Simulation summary

| crystal | symmetry | case | measured | functional | remark | result |
|---|---|---|---|---|---|---|
| trigonal Y2CuAgGa2 | P3m1, No. 156 | - | - | r2SCAN | - | CIE L* 79; a* coordinate in CIELAB color space -2; colour coordinate b* 18; chroma C* 18 |
| Sc2PbHfO6 | R3 | - | - | HSE06 | without LO-TO splitting | highest Γ-point phonon frequency 674 cm-1 |
| RuRh3In4 | P4/mmm | - | - | r2SCAN | - | absorption cross section per unit volume of a small sphere in water from 400 to 700 nm 18 μm²/μm³; absorption cross section per unit volume of a small sphere in water from 700 to 1350 nm 6.5 μm²/μm³ |
| tetragonal MgMnIr2 | P4/mmm, No. 123 | - | - | r2SCAN | - | modulus of rigidity 107 GPa; E 270 GPa; Poisson's ratio 0.26; ρ_calc 13.7 g/cm³; incompressibility K 191 GPa; universal anisotropy 0.67 |
| melilite-type Ba2ZnGe2O7 | - | substitutional Sb on the Ge site | - | r2SCAN with HSE06 band edges | - | unpaired electron number in the q = +1 state 0.00; unpaired electron number in the q = 0 state 1; unpaired electron number in the q = -1 state 0.00 |
| monoclinic CaGe4O9 | C2, No. 5 | -1% biaxial strain in the (010) plane | - | HSE06 | - | calculated bandgap 5.2 eV |
| UCdO4 | R-3m | - | - | HSE06 | - | calculated minimum vertical band gap 3.786 eV; directional harmonic mean hole mass ⟨1/mh*⟩⁻¹ 1.509 m₀ |
| Pm-3m MgPd(111) on Fm-3m K2Te(111) | - | - | - | r2SCAN+rVV10 | this method failed a lab check: work of separation | work per unit area to separate the interface into two free surfaces 0.58 J/m2 |
| trigonal Li2Ac3OsO9 | P-3m1, No. 164 | - | - | r2SCAN | - | net magnetization 0.1 μB per atom |
| Cd2SnSiAs4 | I-42m | - | - | LDA | - | formation energy per atom 0.0 eV atom⁻¹ |
| monoclinic PNO5 | P21, No. 4 | - | - | r2SCAN+rVV10 | - | calculated bandgap 3.3 eV |
| cubic spinel Ge2SiN4 | - | +2% biaxial strain in the (111) plane | - | DD-RSH-CAM | - | calculated minimum vertical band gap 3.300 eV |
| rhombohedral Ca3Ga2O6 | R-3c, No. 167 | - | - | r2SCAN | doubtful | directional harmonic mean hole mass ⟨1/mh*⟩⁻¹ 4.143 m₀ |
| rhombohedral AcMo3(BO3)4 | R32, No. 155 | - | - | r2SCAN+U shifted to the HSE06 gap | - | RI (long-wavelength limit) 1.96; clamped-ion dielectric permittivity ε(∞) 3.83; refractive index n (λ = 589 nm) 2.00; long-wavelength Δn 0.075; birefringence Δn at 589 nm 0.081; Abbe's number 31 |
| β-AlIn0.25Ga0.75O3/β-(Al0.125Ga0.875)2O3 heterostructure, strained to β-(Al0.125Ga0.875)2O3 (001) | - | - | - | a dielectric-dependent hybrid + SOC | - | conduction band offset of the second layer with respect to the first layer -0.313 eV; calculated band gap of the first layer 5.753 eV; calculated band gap of the second layer 5.297 eV |
| MgCdSe2 | Pmc21 | - | - | r2SCAN+rVV10 | - | electron effective mass for density of states calculations 0.17 m₀; conduction-band effective DOS at room temperature 1.8e+18 cm^-3; energy separation to the next conduction band 1.12 eV; effective mass of holes 1.4 m₀; mh* (DOS) 1.9 m₀; Nv at room temperature 6.4e+19 cm^-3 |
| tetragonal NaK2Br3 | I4/mmm, No. 139 | on the lattice of NaK2Cl3 | - | PBEsol | - | frequency of the lowest Γ-point optical mode (negative values denote imaginary frequencies) 28.96 cm-1; average high-frequency dielectric constant 2.912; isotropically averaged refractive index n(λ → ∞) 1.706; birefringence (ne − no) -0.003 |
| orthorhombic Rb(H2SeO3)(HSeO3) | P212121, No. 19 | - | optical gap = 4.84 eV (single crystal, 293 K, optical absorption edge) | r2SCAN0 | - | calculated minimum direct band gap 6.86 eV |
| rhombohedral Cs4CeY3S8 | R-3m, No. 166 | - | - | r2SCAN+rVV10 shifted to the HSE06 gap | - | calculated offset of the absorption onset above the band gap 2.39 eV; photon energy at which the direct absorption coefficient reaches 10 μm⁻¹ 5.29 eV; coefficient of direct absorption for 589 nm light 0.00 per μm; theoretical maximum power conversion efficiency of a 0.5 μm thick solar cell from direct absorption 3.3 % |
| orthorhombic ordered BaTe0.75Se0.25 | Pmmm, No. 47 | - | - | r2SCAN+rVV10 | - | Pugh ratio (K/G) 1.73; longitudinal wave speed cL 3.45 km/s; transverse acoustic velocity 1.97 km/s; average speed of sound 2.19 km/s; characteristic Debye temperature Θ 188 K; theoretical minimum κL 0.34 W/(m K) |
| tetragonal ZrTa2Mo | P4/mmm, No. 123 | - | - | LAK | - | calculated bandgap 0.0 eV |
| orthorhombic CdTlSb | Pnma, No. 62 | - | - | r2SCAN+rVV10 | - | density of electronic states at εF 0.015 per eV per atom |
| alpha-NiMoO4 | C2/m | Al substituting for Ni (site 1 of 2), 1 in 4 | - | r2SCAN+rVV10 | - | M_tot per cell 5 Bohr magnetons; maximum local spin moment 1.635 Bohr magnetons |
| cubic barium digermanide | P4332, No. 212 | - | - | r2SCAN + SOC | - | valence-band spin splitting 33 meV; conduction-electron spin splitting 12 meV |